Task: estimate the PBEsol on HSE06 bands+SOC result for holes in chalcopyrite-type ZnSiP2 (remark: The power factor isn't converged with the carriers' mesh of wavevectors).
Answer: maximum phonon energy 63 meV

Q: What does r2SCAN+rVV10 with HSE06 band edges give for an AgAlSe2 (101)/MgGeP2 (101) heterostructure, coincidence cell 2 (remark: this method missed its lab check)?
A: The valence band lineup (AgAlSe2 measured from MgGeP2) is -0.41 eV and the conduction band lineup (AgAlSe2 measured from MgGeP2) is -0.18 eV.

Task: estimate the r2SCAN+rVV10 result for K2NpSbTe4 (P2/m).
Answer: theoretical smallest direct band-gap energy E_g,dir 0.87 eV and theoretical SOC-corrected band gap 0.62 eV

Task: estimate the r2SCAN+rVV10 result for AsTeSe3 (P21/m).
Answer: ω_p 2.13 eV, rms electron group velocity at E_F 4.89 ×10⁵ m/s, electrical resistivity times electron MFP 57.2 ×10⁻¹⁶ Ω m², plasma frequency along the direction where it is lowest 0.67 eV, maximum plasma energy ħω_p 2.83 eV and resistivity–mean free path product along the best axis 38.6 ×10⁻¹⁶ Ω m²

Task: estimate the r2SCAN result for Pt4Cu3 (C2/m).
Answer: Pt 5d contribution to N(E_F) in states per eV per Pt atom 0.78 and Cu 3d contribution to N(E_F) in states per eV per Cu atom 0.25

Q: What does r2SCAN give for In2Ga7 (P-31m)?
A: The V/N is 20.5 Å³ per atom.

Task: estimate the r2SCAN result for the (001) surface of HoCo2Ge2 (I4/mmm) (ending in half a plane of Ho over Ge).
Answer: mean tensile surface stress (τ_11 + τ_22)/2 0.4 N/m

Task: estimate the r2SCAN result for Mg2PdAg (P4/mmm).
Answer: 450 nm reflectance 66 %, 550 nm reflectance 63 %, 633 nm reflectance 84 % and 650 nm reflectance 87 %

Task: estimate the r2SCAN result for SrCaZnSi3 (Fmmm).
Answer: Sr 4d contribution to N(E_F) in states per eV per Sr atom 0.75, Ca 3d contribution to N(E_F) in states per eV per Ca atom 0.47, Zn 3d contribution to N(E_F) in states per eV per Zn atom 0.012 and Si 3p contribution to N(E_F) in states per eV per Si atom 0.21

Q: What does r2SCAN give for YHfB4 (P6/mmm) (2 + 2 superlattice)?
A: The DOS near E_F (about ±0.4 eV) is 0.208 states/eV per atom.

Q: What does r2SCAN+U give for Cs2CeInBr6 (Pmmn)?
A: The V/N is 44.8 Å³ per atom.

Q: What does r2SCAN+U give for Ti9O17 (P-1)?
A: The conduction-band effective mass is 2.90 m_e.

Task: estimate the r2SCAN+D3(BJ) result for Cs3H2F (Immm) (+0.75% biaxial strain in the (001) plane).
Answer: E(ε) − E(0) 0.275 meV/atom and average in-plane normal stress (+ tensile, − compressive) 0.198 GPa

Q: What does r2SCAN give for NbCo4Ga3 (R-3m)?
A: The L* value is 77, the CIELAB a* is 1, the color parameter b* is -4 and the C* is 4.

Task: estimate the r2SCAN result for CrAlSe3 (Cmc21) (remark: doubtful: it includes the strain energy of another functional's geometry).
Answer: formation energy -0.93 eV/atom

Q: What does HSE06 give for LiTiRhPb (F-43m) (at 5 GPa)?
A: The V/N is 15.3 Å³ per atom.

In the lab, InTe (I4/mcm) shows a formation enthalpy of -17.2 kcal/mol, or -0.373 eV/atom (298 K). In the lab, InTe (tetragonal, I4/mcm) shows a density of 6.29 g/cm³.
Q: What does r2SCAN+rVV10 give for InTe (R3m)?
A: The E above hull is 0.0 meV/atom, the cohesive energy E_c is 3.01 eV/atom, the ρ_calc is 5.63 g/cc and the SOC-corrected formation energy is -0.434 eV/atom.

Task: estimate the optPBE-vdW result for Cd4Cu3 (I4/mmm).
Answer: V/N 17.7 Å³ per atom

Q: What does evGW0@r2SCAN give for ordered Cd0.25Zn0.75Te (R3m) (+4.5% uniaxial strain along [11-20])?
A: The theoretical E_g is 2.09 eV.

Q: What does r2SCAN+SOC give for AgMgBr3 (P-31m)?
A: The SOC-induced valence-band spin splitting is 0.00 meV, the linear-in-k valence-band spin-splitting parameter is 0.00 eV Å, the spin splitting Δ_CB is 0.00 meV and the spin-splitting parameter α of the conduction band is 0.00 eV Å.

Q: What does HSE06 give for MnSnF4 (C2/c)?
A: The max abs(m) in Mn atomic spheres is 4.22 Bohr magnetons.

Task: estimate the r2SCAN result for Y2NiAuAl4 (Amm2).
Answer: occupation n_3p per Al atom 2.3 and DOS-weighted average of E − E_F over occupied Al 3p states -3.11 eV

Q: What does a dielectric-dependent hybrid+SOC give for the SrSnO3/AgNbO3 heterojunction grown on NdScO3(001)?
A: The valence band lineup (SrSnO3 measured from AgNbO3) is -1.41 eV, the theoretical bandgap of SrSnO3 is 4.41 eV and the theoretical bandgap of AgNbO3 is 2.22 eV.

Q: What does r2SCAN+rVV10 give for C10H22PPt (P-1)?
A: The average atomic basin volume of platinum from Bader analysis is 23.9 Å3, the average atomic basin volume of carbon from Bader analysis is 9.5 Å3, the average atomic basin volume of phosphorus from Bader analysis is 13.2 Å3 and the average atomic basin volume of hydrogen from Bader analysis is 6.8 Å3.

Task: estimate the r2SCAN with HSE06 band edges result for interstitial hydrogen in ordered Ga0.25Al0.75N (Pm) (in the growth that favours it most).
Answer: defect formation energy ΔH_D,q (q = +1, E_F = E_V) -0.14 eV, defect formation energy ΔH_D,q (q = 0, E_F = E_V) 3.61 eV and defect formation energy ΔH_D,q (q = -1, E_F = E_V) 5.93 eV

Q: What does r2SCAN+rVV10 give for a CuPd (110) coating on MgO (001) (remark: this method failed a lab check: a work of adhesion's change between two substrates)?
A: The separation work is 1.05 J/m^2, the work of adhesion (limited to the metal's work of cohesion) is 1.05 J/m^2 and the wetting angle is 118 degrees.

Task: estimate the r2SCAN result for MgIr3B4 (Cmcm).
Answer: closest B–B contact distance 2.09 Å, Ir–B nearest-neighbor distance 2.12 Å and Mg–B nearest-neighbor distance 2.60 Å

Task: estimate the HSE06 result for LaNiAgGa (R3m).
Answer: lowest zone-center optical phonon frequency (negative if imaginary) 94.87 cm⁻¹

Task: estimate the r2SCAN result for CoPdGa2 (P4/mmm).
Answer: L* value 69, CIELAB a* 0.00, color parameter b* -4 and C* 4

Experimentally, ZrO2 (tetragonal, P42/nmc) has a smallest direct gap of 5.87 eV (film, nanostructure, 5 nm layers in Al2O3 nanolaminate, Al2O3 absorption subtracted, optical transmission and reflection).
Task: estimate the r2SCAN result for ZrO2 (P42/nmc).
Answer: theoretical smallest direct band-gap energy E_g,dir 4.71 eV

Q: What does HSE06+SOC give for electrons in spinel CuInSnS4 (Imma)?
A: The Seebeck coefficient α for a doping density of 1e+18/cm³ at 600 K is -528 μV K⁻¹, the Seebeck coefficient α for a doping density of 1e+19/cm³ at 600 K is -332 μV K⁻¹, the Seebeck coefficient α for a doping density of 1e+20/cm³ at 600 K is -153 μV K⁻¹ and the Seebeck coefficient α for a doping density of 1e+21/cm³ at 600 K is -43 μV K⁻¹.

Q: What does r2SCAN give for RbLi2H3 (I4/mmm)?
A: The rubidium electric field gradient (V_zz) is 5.92 ×10²¹ V/m², the EFG asymmetry parameter η at the Rb site is 0.00, the size of the Rb NMR quadrupolar coupling C_Q is 19.1 MHz, the highest ν_NQR(Rb) is 9.55 MHz, the lithium electric field gradient (V_zz) is 0.042 ×10²¹ V/m² and the EFG asymmetry parameter η at the Li site is 0.00.